Computed values

Ba3CaSi2O8 (P-3m1) by r2SCAN → cell volume (14 atoms) 213.6 Å³
Sr2AuGa5 (Cmcm) by r2SCAN → cell volume (Z = 4) 710.1 Å³
Y2RhTe (R3m, No. 160) by r²SCAN+rVV10 → cell volume (hexagonal axes) 314.6 Å³, number of atoms in the cell 12
AlBNAs (R3m, No. 160) by LDA → cell volume (hexagonal axes, 12 atoms) 144.5 Å³
LaFe9Al4 (I4/mcm, No. 140) by r2SCAN → cell volume 810.3 Å³, number of atoms in the cell 56
TaW (R3, No. 146) by EAM (force field) → cell volume (hexagonal axes) 417.3 Å³, number of formula units Z 12
CsFe2Te3 (Cmcm, No. 63) by r²SCAN+rVV10 → cell volume (Z = 4) 785.3 Å³, volume per atom 32.72 Å³
ω-Nb (P6/mmm, No. 191) by GFN1-xTB (tight binding) → cell volume (3 atoms) 59.45 Å³